First-principles data

r²SCAN predicts that Sc2HfNi9 (P63/mmc) has a Drude plasma energy ħΩ_p of 2.93 eV, a square root of the mean-square Fermi velocity of 2.27 ×10⁵ m/s, an electrical resistivity times electron MFP of 14.2 ×10⁻¹⁶ Ω m² and a spin polarisation of the current of -4 %.
HSE12s predicts that Au$_2$AgIn$_2$Sn (P$\bar{4}$m2) (-1.5% biaxial strain in the (001) plane) (remark: without LO-TO splitting) has a highest phonon wavenumber at q = 0 (without LO–TO splitting) of 148 cm^-1.
PBEsol predicts that CaNiC2 (Amm2) has a lowest optical phonon frequency at Γ (imaginary shown as negative) of 213.7 cm^-1.
DD-RSH-CAM predicts that the V$_\text{O}$ defect in BiSnSbO$_6$ (P$\bar{3}$1c) (remark: further charges may be stable) has an ε(2+/0) − E$_v$ of 2.39 eV, an E$_c$ − ε(2+/0) of 1.82 eV, an ε(0/2-) − E$_v$ of 3.69 eV and an E$_c$ − ε(0/2-) of 0.52 eV.